{"formula": "KBO2", "sg": "R-3c", "xc": "r2SCAN meta-GGA", "non-SOC r2SCAN band gap [eV]": 4.80}
{"formula": "SrHfS3", "sg": "Pmc21", "xc": "r2SCAN meta-GGA", "non-SOC r2SCAN band gap [eV]": 1.24}
{"formula": "orthorhombic ZrZnBa2Se5", "sg": "Cmc21, #36", "xc": "r2SCAN meta-GGA", "non-SOC r2SCAN band gap [eV]": 0.90}
{"formula": "orthorhombic InScZnSe3", "sg": "Cmcm, #63", "xc": "r2SCAN meta-GGA", "non-SOC r2SCAN band gap [eV]": 1.36}
{"formula": "monoclinic GaBiLi4O6", "sg": "C2, #5", "xc": "r2SCAN meta-GGA", "non-SOC r2SCAN band gap [eV]": 2.77}
{"formula": "monoclinic SnThK2S4", "sg": "P2/m, #10", "xc": "r2SCAN meta-GGA", "non-SOC r2SCAN band gap [eV]": 1.57}
{"formula": "rhombohedral PaNaAs2", "sg": "R-3m, #166", "xc": "r2SCAN meta-GGA", "non-SOC r2SCAN band gap [eV]": 1.22}
{"formula": "C8H4N4S2", "sg": "P21/c", "xc": "r2SCAN meta-GGA", "non-SOC r2SCAN band gap [eV]": 1.97}